Compound; Space group; Method; Result
Bi4InTe7; P-3m1; r2SCAN+rVV10; "ΔE_hull 19 meV atom⁻¹; E_coh per atom 2.81 eV/atom; density of states at the Fermi level 0.33 per eV per atom; bare Sommerfeld coefficient 9.4 mJ/(mol K²); D_calc 7.50 g cm⁻³; DFT+SOC formation energy -0.216 eV/atom"
SrAu3Sb; Cmcm; r2SCAN+rVV10; "ΔE_hull 78 meV atom⁻¹; E_coh per atom 3.76 eV/atom; density of states at the Fermi level 0.35 per eV per atom; bare Sommerfeld coefficient 4.10 mJ/(mol K²); D_calc 11.12 g cm⁻³; DFT+SOC formation energy -0.523 eV/atom"
Zr7Co3; P6_3mc; r2SCAN; "ΔE_hull 29 meV atom⁻¹; E_coh per atom 5.56 eV/atom; density of states at the Fermi level 0.87 per eV per atom; bare Sommerfeld coefficient 20.5 mJ/(mol K²); D_calc 7.05 g cm⁻³"
MnZrSe4; P2/m; r2SCAN+rVV10; "ΔE_hull 79 meV atom⁻¹; E_coh per atom 4.44 eV/atom; density of states at the Fermi level 0.05 per eV per atom; bare Sommerfeld coefficient 0.78 mJ/(mol K²); D_calc 5.47 g cm⁻³"